Calculated properties

Sr4GeTe5 in I4 / r2SCAN+rVV10 / CV at 50 K 140 J/(mol K) / CV at 100 K 210 J/(mol K) / CV at 200 K 239 J/(mol K) / CV at 298 K 244 J/(mol K) / CV at 600 K 248 J/(mol K) / CV at 1000 K 249 J/(mol K)
ZrInAl₂ in P4/mmm / r²SCAN / energy above the convex hull 103 meV atom⁻¹ / crystal binding energy relative to isolated atoms 4.18 eV atom⁻¹ / N(EF) 0.51 per eV per atom / unrenormalized Sommerfeld coefficient γ0 4.84 mJ/(mol K²) / mass density 5.76 g cm⁻³
CaSc₄Ag₅ in P4/mmm / r²SCAN / energy above the convex hull 11 meV atom⁻¹ / crystal binding energy relative to isolated atoms 3.52 eV atom⁻¹ / N(EF) 0.67 per eV per atom / unrenormalized Sommerfeld coefficient γ0 15.8 mJ/(mol K²) / mass density 6.06 g cm⁻³
Ca₂Rh₃AlSi₄ in P4̄m2 / r²SCAN / energy above the convex hull 92 meV atom⁻¹ / crystal binding energy relative to isolated atoms 5.07 eV atom⁻¹ / N(EF) 0.50 per eV per atom / unrenormalized Sommerfeld coefficient γ0 11.9 mJ/(mol K²) / mass density 5.18 g cm⁻³
manganese monoboride (MnB) in I4₁/amd / PBEsol+DMFT / coefficient of the T-linear term in the electronic heat capacity 23.56 mJ/(mol K²); vs expt.: MnB (Pnma): Sommerfeld coefficient 5.48 mJ/(mol K²)
molybdenum diarsenide (MoAs2) in C2/m / PET-OMAD-S (machine-learned potential) / lowest optical phonon frequency at Γ (imaginary shown as negative) 138.6 cm^-1 / αV/3 (300 K) 9.420 10⁻⁶/K / Grüneisen coefficient at a temperature of 300 K 1.727 / Cp (300 K) 70.53 J/(mol K) / standard entropy at 298.15 K 88.05 J/(mol K)
Y₈Ge₅Se in I4̄ / r²SCAN / energy above the convex hull 57 meV atom⁻¹ / crystal binding energy relative to isolated atoms 5.02 eV atom⁻¹ / N(EF) 0.58 per eV per atom / unrenormalized Sommerfeld coefficient γ0 19.0 mJ/(mol K²) / mass density 5.58 g cm⁻³
RhIr in C2/m / r²SCAN / energy above the convex hull 0.0 meV atom⁻¹ / crystal binding energy relative to isolated atoms 6.31 eV atom⁻¹ / N(EF) 0.94 per eV per atom / unrenormalized Sommerfeld coefficient γ0 4.42 mJ/(mol K²) / mass density 17.57 g cm⁻³ / formation energy E_f calculated with spin–orbit coupling (SOC) -0.042 eV atom⁻¹